DFT results

YFe2Si2 (I4/mmm), (103) surface, ending in Fe over Si / DFT-r2SCAN / out-of-plane displacement of outer iron atoms (positive away from the slab centre) -0.37 angstrom
CaGeN2 (I-42d), (110) surface, ending in N over CaGe / DFT-r2SCAN / out-of-plane displacement of outer nitrogen atoms (positive away from the slab centre) 0.02 angstrom
(11-20)-oriented Mo3Se4 surface (R-3, rhombohedral), outermost layer Se, subsurface Se / DFT-r2SCAN / out-of-plane displacement of outer selenium atoms (positive away from the slab centre) -0.04 angstrom
CrH2 (I4/mmm), (110) surface, ending in half a plane of H over Cr / DFT-r2SCAN / out-of-plane displacement of outer hydrogen atoms (positive away from the slab centre) -0.13 angstrom
(100)-oriented SnSrP surface (P4/nmm, tetragonal), outermost layer SnSrP, subsurface SnSrP / r2SCAN+rVV10 / out-of-plane displacement of outer strontium atoms (positive away from the slab centre) -0.16 angstrom / out-of-plane displacement of outer tin atoms (positive away from the slab centre) -0.14 angstrom / out-of-plane displacement of outer phosphorus atoms (positive away from the slab centre) 0.00 angstrom
(101)-oriented Ag4Ca surface (I4/m, tetragonal), outermost layer half a plane of Ca, subsurface Ag / DFT-r2SCAN / out-of-plane displacement of outer calcium atoms (positive away from the slab centre) -0.05 angstrom
ZrPt3Al2 (P63/mmc), (10-10) surface, ending in PtAl over ZrPt / DFT-r2SCAN / out-of-plane displacement of outer platinum atoms (positive away from the slab centre) -0.18 angstrom / out-of-plane displacement of outer aluminum atoms (positive away from the slab centre) -0.09 angstrom
(10-10)-oriented Nb4NiS8 surface (P63/mmc, hexagonal), outermost layer 2 Nb, subsurface 4 S / DFT-r2SCAN / out-of-plane displacement of outer niobium atoms (positive away from the slab centre) -0.30 angstrom
Sc5Sb4Te (I4/m), (310) surface, ending in Sc5Sb4Te over Sc5Sb4Te / r2SCAN+rVV10 / out-of-plane displacement of outer scandium atoms (positive away from the slab centre) -0.19 angstrom / out-of-plane displacement of outer antimony atoms (positive away from the slab centre) 0.16 angstrom / out-of-plane displacement of outer tellurium atoms (positive away from the slab centre) 0.15 angstrom
(100)-oriented Cr3Si-type PtV3 surface, outermost layer half a plane of V, subsurface V2Pt / DFT-r2SCAN / out-of-plane displacement of outer vanadium atoms (positive away from the slab centre) -0.21 angstrom
(10-11)-oriented HfSc2N2 surface (R-3m, rhombohedral), outermost layer Sc, subsurface N and Hf / DFT-r2SCAN / out-of-plane displacement of outer scandium atoms (positive away from the slab centre) -0.10 angstrom
(10-1)-oriented HfCrCa2O6 surface (P21/c, monoclinic), outermost layer O, subsurface O and O / r2SCAN+U / out-of-plane displacement of outer oxygen atoms (positive away from the slab centre) -0.26 angstrom